Formula  Space group  Theory  Lowest optical phonon at the zone centre (negative if imaginary) [cm⁻¹]
ordered Hg₀.₅Mg₀.₅Se  R3m  DFT-r2SCAN  33.17